Calculated properties

Within DFT (r2SCAN), the copper vanadium oxide CuV2O6 [Pbcn, No. 60] is found to have a formation energy per atom of -2.1 eV/atom.
Within r2SCAN with spin–orbit coupling, the zinc tin antimonide ZnSnSb2 [I-42d, No. 122] (remark: The undoped crystal's own electrons and holes change the coefficient by 10 μV/K or more up to 10¹⁸ per cm³ at 300 K, up to 10¹⁹ at 600 K and up to 10²⁰ at 900 K, and the second set's often at heavier doping and lower temperature too. Those values, of which some even have their sign reversed, hang on the gap, and on giving electrons and holes the same relaxation time. r2SCAN usually makes a gap too narrow) is found to have a σaa/τ at zero doping and T = 300 K of 0.19 ×10¹⁸ per Ω m s, a σaa/τ at zero doping and T = 600 K of 0.96 ×10¹⁸ per Ω m s, a σaa/τ at zero doping and T = 900 K of 3.0 ×10¹⁸ per Ω m s, an intrinsic σ/τ along c at 300 K of 0.17 ×10¹⁸ per Ω m s, an intrinsic σ/τ along c at 600 K of 0.88 ×10¹⁸ per Ω m s and an intrinsic σ/τ along c at 900 K of 2.7 ×10¹⁸ per Ω m s.
Holes in CaC2 [I4/mmm] was studied in HSE06 with spin–orbit coupling, where its thermoelectric power (TEP) at 300 K with doping of 1e+18 per cubic centimetre equals 644 μV/K, its thermoelectric power (TEP) at 300 K with doping of 1e+19 per cubic centimetre equals 446 μV/K, its thermoelectric power (TEP) at 300 K with doping of 1e+20 per cubic centimetre equals 249 μV/K and its thermoelectric power (TEP) at 300 K with doping of 1e+21 per cubic centimetre equals 80 μV/K.
Within DFT (r2SCAN), intermetallic YRu2 [Fd-3m, No. 227] is found to have a root mean square Fermi velocity of 3.51 10⁵ m/s, an ωp,a of 3.88 eV, a plasma frequency along the b axis of 3.88 eV and a plasma frequency ωp along c of 3.88 eV.